Calculated properties

Formula  Space group  Theory  Remark  Result
ScP2  Pnma  DFT (r2SCAN)  -  unit cell volume 196.7 Å³; number of atoms in the cell 12
VRuRhZn  F-43m  MACE-MPA-0 (machine-learned potential)  -  cell volume 217.9 Å³; number of atoms in the cell 16
half-Heusler LiCdP  F-43m  optB88-vdW  -  cell volume V 228.5 Å³; number of atoms in the cell 12
LaCoNiAs2  P4/nmm  DFT (r2SCAN)  -  volume of the conventional unit cell (Z = 2) 167.6 Å³
triiron silicide (Fe$_3$Si)  Fm-3m  DFT (r2SCAN)  -  cell volume V (16 atoms) 177.1 Å³
Pb$_2$AuI$_7$  P-1  r2SCAN+rVV10  -  unit cell volume (Z = 1) 384.1 Å³; volume per atom 38.41 Å³
rutile hafnium oxide  -  DFT (LDA)  -  unit cell volume 72.56 Å³; number of formula units Z 2
Hf$_2$IrRhCo$_2$Ga$_2$  P-4m2  DFT (PBEsol)  -  cell volume V 115.8 Å³; number of formula units Z 1
W$_2$O$_5$Cl$_2$  Fmm2  r2SCAN+D4  -  cell volume 641.2 Å³; number of formula units Z 4
V$_2$CN  P4/mmm  DFT (r2SCAN)  -  unit cell volume (Z = 1) 35.48 Å³; volume per atom 8.870 Å³
K2HfAs6O12  P21/c  DFT (r2SCAN)  -  unit cell volume (Z = 2) 817.3 Å³
ordered Mg$_{0.75}$Cd$_{0.25}$  Pm-3m  DFT (PBEsol)  -  unit cell volume 85.37 Å³; number of atoms in the cell 4
SnGe$_2$O$_6$  C222  MACE-MPA-0 (machine-learned potential)  -  unit cell volume (18 atoms) 337.4 Å³
Sr$_6$Sn$_5$N$_2$  Pmmn  DFT (r2SCAN)  -  cell volume V (26 atoms) 773.8 Å³
TiTaWMo  Cmm2  DFT (LDA)  -  cell volume (Z = 2) 125.4 Å³
LiGe2Te3  C2/m  r2SCAN+rVV10  -  cell volume V 683.0 Å³; number of formula units Z 4
Yb$_4$S$_3$O  Pm-3m  DFT (PBE)  doubtful  conventional cell volume (Z = 1) 159.9 Å³
Ba3Ga2(HPO3)6  R-3  DFT (r2SCAN)  -  cell volume V (hexagonal axes, 210 atoms) 2724 Å³; volume per atom 12.97 Å³
Zn$_2$SeTe  R3m  Stillinger-Weber (force field)  -  volume of the unit cell (hexagonal axes) 307.7 Å³; number of formula units Z 3
La$_6$InPbGe  P-6  r2SCAN+SOC  -  unit-cell volume (9 atoms) 294.2 Å³
rock-salt TaC  Fm-3m  DFT (LDA)  -  conventional cell volume (8 atoms) 86.00 Å³
Na$_2$PtTe$_2$  Immm  r2SCAN+rVV10  -  unit cell volume 273.3 Å³; number of formula units Z 2; volume per atom 27.33 Å³
Rb$_2$HgF$_4$  I4/mmm  DFT (r2SCAN)  -  unit cell volume (14 atoms) 288.7 Å³
Rb$_2$AgRhF$_6$  Fm-3m  BLYP  -  cell volume (40 atoms) 714.3 Å³; volume per atom 17.86 Å³